Computed values

[r²SCAN] LaPt2In2 [I4/mmm] (remark: metallic, and in good metals electrons carry most of the heat): bulk/shear modulus ratio = 6.26, vl = 3.46 km/s, transverse elastic wave velocity vt = 1.26 km/s, mean sound velocity vm = 1.43 km/s, Debye temperature (ΘD) = 150 K, κ_min = 0.42 W/m·K
[r²SCAN] TaPt9Ga2 [P4/mmm, no. 123] (remark: metallic, and in good metals electrons carry most of the heat): bulk/shear modulus ratio = 2.83, vl = 4.36 km/s, transverse elastic wave velocity vt = 2.14 km/s, mean sound velocity vm = 2.40 km/s, Debye temperature (ΘD) = 289 K, κ_min = 0.78 W/m·K
[r²SCAN] FeRh4Pt [P4/mmm, no. 123] (remark: metallic, and in good metals electrons carry most of the heat): bulk/shear modulus ratio = 2.01, vl = 5.62 km/s, transverse elastic wave velocity vt = 3.07 km/s, mean sound velocity vm = 3.43 km/s, Debye temperature (ΘD) = 425 K, κ_min = 1.1 W/m·K
[r²SCAN] ZrRh5Al4 [P4/mmm, no. 123] (remark: metallic, and in good metals electrons carry most of the heat): bulk/shear modulus ratio = 1.98, vl = 6.39 km/s, transverse elastic wave velocity vt = 3.51 km/s, mean sound velocity vm = 3.91 km/s, Debye temperature (ΘD) = 483 K, κ_min = 1.3 W/m·K